Simulation summary

r2SCAN+U run on sodium lutetium iron oxide Na4Lu3FeO8 [C2/m] finished: net spin moment = 0.00 μB per atom
r²SCAN run on MgCu2-type CeNi2 finished: mass per unit volume = 9.46 g/cm3, formation energy with respect to competing phases = 35 meV/atom, cohesive energy per atom = 4.74 eV atom⁻¹, density of states at the Fermi level = 1.44 per eV per atom
GGA-PBE run on B2 CaCd, wavelength: 250, thickness: 10 finished: chroma in the L*a*b* color space = 5, total solar absorptance of a smooth, flat surface = 32 %, visible light transmittance of a 10 nm thick film = 37 %, hyperbolic window width ΔE = 0.00 eV
GGA-PBEsol run on titanium tin sulfide TiSnS4 [I-4] finished: bulk modulus B0 = 15 GPa